{"formula": "rhombohedral Ba₃HoInS₆", "sg": "No. 167", "xc": "r2SCAN+rVV10", "unit cell volume (hexagonal axes, Z = 6) [Å³]": 1738, "volume per atom [Å³]": 26.34}
{"formula": "orthorhombic NbPd₃", "sg": "No. 69", "xc": "BEEF-vdW", "unit cell volume (16 atoms) [Å³]": 253.7, "volume per atom [Å³]": 15.86}